Ge4Si11C (Pm)
functional: optB86b-vdW
average DOS within approximately ±0.4 eV of the Fermi level: 0.074 states/eV per atom